Calculated properties

[r²SCAN] YAu3(010) surface (Pmmn), top layer a half-occupied layer of Au, then a half-occupied layer of Au and YAu: outer atoms move out from slab middle (Au) = 0.04 Å
[r2SCAN+rVV10] AgNbO(SeO3)2 (Cmcm), (100) surface, ending in Se over O: outer atoms move out from slab middle (Se) = -0.06 Å
[r²SCAN] chalcopyrite CuAlS2 (I-42d), (102) surface, ending in CuAlS2 over CuAlS2: outer atoms move out from slab middle (Cu) = -0.50 Å
[r²SCAN] monoclinic InVO4(010) surface (C2/m), top layer 2 O (out of 6 O), then In, a half-occupied layer of V, 4 O (out of 6 O) and In2V2O4: outer atoms move out from slab middle (O) = 0.04 Å